r²SCAN predicts that TaMnNi2 [I-4m2, #119] has a volume of the conventional unit cell of 102.7 Å³, a number of atoms in the cell of 8 and a volume per atom of 12.84 Å³.

r²SCAN gives Ca15ZnAl24O52 [R3m, #160] a unit cell volume (hexagonal axes, Z = 3) of 4035 Å³ and a volume per atom of 14.62 Å³.

GGA-PBE gives SnGe4S2Se3 [R3m, #160] a cell volume (hexagonal axes, 30 atoms) of 712.4 Å³.

r²SCAN gives Ga3AlPAs3 [P3m1, #156] a unit-cell volume of 177.2 Å³, a number of formula units Z of 1 and a volume per atom of 22.16 Å³.

r²SCAN gives LaNi2Si2 [I4/mmm] a unit cell volume of 162.5 Å³ and a number of formula units Z of 2.

BEEF-vdW gives VMo2SiN2 [P4mm, #99] a unit-cell volume (Z = 1) of 68.89 Å³.

r²SCAN predicts that KVO3 [C2/c, #15] has a unit cell volume of 600.0 Å³ and a number of atoms in the cell of 40.

GGA-PBEsol gives CaMg14Zr [P-6m2] a unit cell volume of 373.2 Å³, a number of formula units Z of 1 and a volume per atom of 23.32 Å³.

DFT-LDA gives Zn5S2Se2Te [I-4m2, #119] a unit cell volume of 430.8 Å³, a number of atoms in the cell of 20 and a volume per atom of 21.54 Å³.

r²SCAN+rVV10 gives NaMg2GeN2 [P21/m] a cell volume V (Z = 2) of 182.2 Å³ and a volume per atom of 15.18 Å³.

r²SCAN+rVV10 gives LaNiGe2Sn [I4mm] a cell volume V (Z = 2) of 203.3 Å³.

r²SCAN+rVV10 gives K2Ga4O7 [P-31m, #162] a unit cell volume of 153.0 Å³ and a number of formula units Z of 1.

r²SCAN predicts that Mn2SiO4 [I-42d] has a unit-cell volume of 342.4 Å³, a number of formula units Z of 4 and a volume per atom of 12.23 Å³.

r²SCAN+U predicts that Ni2TiO5 [P1, #1] has a volume of the unit cell of 156.8 Å³ and a number of formula units Z of 2.

r²SCAN gives CsTa12Ge3C6Se6 [P-62m] a unit cell volume (Z = 1) of 515.8 Å³ and a volume per atom of 18.42 Å³.

r²SCAN predicts that Mg3Si2 [P43212, #96] has a volume of the unit cell (Z = 4) of 374.7 Å³.

r²SCAN predicts that PmS2 [P21/c] has a unit cell volume (12 atoms) of 260.5 Å³ and a volume per atom of 21.71 Å³.

GGA-PBEsol gives Ga2PAs [F-43m] a volume of the unit cell of 1366 Å³ and a number of formula units Z of 16.

EAM (force field) gives Co2NiCu4 [P1, #1] a cell volume (Z = 1) of 80.29 Å³.

WC predicts that CrCu2In [Fm-3m, #225] has a cell volume V (16 atoms) of 229.0 Å³.

GGA-PBE gives YScCu2 [P4/mmm] a volume of the unit cell (Z = 1) of 76.94 Å³.

r²SCAN+rVV10 gives ZnSnP2 [P-3m1, #164] a volume of the conventional unit cell of 535.0 Å³ and a number of formula units Z of 6.

r²SCAN gives ZrHfSi2 [Pmmm, #47] a conventional cell volume (4 atoms) of 71.68 Å³ and a volume per atom of 17.92 Å³.

GGA-PBE gives YMn8Ni4 [I4/mmm, #139] a volume of the unit cell of 346.8 Å³ and a number of formula units Z of 2.